r2SCAN predicts that La2InSn [Imma] has an energy above the convex hull of 63 meV/atom, a cohesive energy (E_coh) of 4.14 eV per atom, a density of states at the Fermi energy of 0.59 per eV per atom, a band-structure Sommerfeld coefficient γ_band of 5.60 mJ/(mol K²), a density of 7.03 g/cm3 and a formation energy with SOC of -0.767 eV per atom. r²SCAN+rVV10 predicts that HfGeS3 [Pnma] has a C_V at 50 K of 32.5 J/(mol K), a C_V at 100 K of 66.5 J/(mol K), a C_V at 200 K of 102.0 J/(mol K), a C_V at 298 K of 113.5 J/(mol K), a C_V at 600 K of 122.0 J/(mol K) and a C_V at 1000 K of 123.5 J/(mol K). r²SCAN+U gives NaSmCoWO6 [P2_1] a C_V at 50 K of 32 J/(mol K), a C_V at 100 K of 88 J/(mol K), a C_V at 200 K of 161 J/(mol K), a C_V at 298 K of 196 J/(mol K), a C_V at 600 K of 233 J/(mol K) and a C_V at 1000 K of 243 J/(mol K). r2SCAN predicts that Ca2AgSi2 [C2/m] has an energy above the convex hull of 12 meV/atom, a cohesive energy (E_coh) of 3.78 eV per atom, a density of states at the Fermi energy of 0.31 per eV per atom, a band-structure Sommerfeld coefficient γ_band of 3.65 mJ/(mol K²) and a density of 3.68 g/cm3.